[DFT-r2SCAN] UON in Pnma, no. 62: b-axis electron effective mass = 3.5 m_e, effective electron mass in the a direction = 8.6 m_e, electron m* (∥ c) = 17 m_e
[r²SCAN+U+rVV10] FrKMnBr4 in P21/m, no. 11: b-axis electron effective mass = 0.37 m_e, effective mass mn* for electrons 10° away from [101] = 0.39 m_e, effective mass mn* for electrons 18° away from [10−1] = 0.44 m_e
[DFT-r2SCAN] SrCaGeS4 in P21/m, no. 11: b-axis electron effective mass = 0.50 m_e, me* at 6° from the (100) plane normal = 1.1 m_e, me* at 6° from c = 2.4 m_e
[r²SCAN+rVV10] K2NaNpSe4 in P2/m, no. 10: b-axis electron effective mass = 1.9 m_e, conduction-band effective mass along the [10−1] axis = 4.1 m_e
[r²SCAN+rVV10] C10H13NO2S in P-1, no. 2: effective mass mn* for electrons 10° away from [01−1] = 3.2 m_e, effective mass mn* for electrons 17° away from [011] = 3.9 m_e
[DFT-r2SCAN] KAu(IO3)4 in P1, no. 1: me* at 3° from c = 3.8 m_e, electron effective mass at 12° from the normal to the ac plane = 6.5 m_e, effective mass mn* for electrons 12° away from the a axis = 38 m_e
[DFT-r2SCAN] Li5Ce5Si4N12 in P-4b2, no. 117: effective mass of electrons in the (001) plane = 5.7 m_e, electron m* (∥ c) = 4.1 m_e
[DFT-r2SCAN] NH4RbSO4 in Pnma, no. 62: electron m* (∥ c) = 0.49 m_e, b-axis electron effective mass = 0.49 m_e, effective electron mass in the a direction = 0.53 m_e